DFT results

Cu$_{2}$HgSiTe$_{3}$S (Cm, #8), hole carriers / r2SCAN + spin-orbit coupling (remark: The undoped crystal's own electrons and holes change the coefficient by 10 μV/K or more up to 10¹⁸ per cm³ at 300 K, up to 10¹⁹ at 600 K and up to 10²⁰ at 900 K, and the second set's often at heavier doping and lower temperature too. Those values, of which some even have their sign reversed, hang on the gap, and on giving electrons and holes the same relaxation time. r2SCAN usually makes a gap too narrow. HSE06 gives these bands a gap of 0.70 eV) / peak τ-scaled power factor σS²/τ at 300 K: 7.8 ×10¹⁰ W/(m K² s) / peak τ-scaled power factor σS²/τ at 600 K: 28 ×10¹⁰ W/(m K² s) / peak τ-scaled power factor σS²/τ at 900 K: 49 ×10¹⁰ W/(m K² s)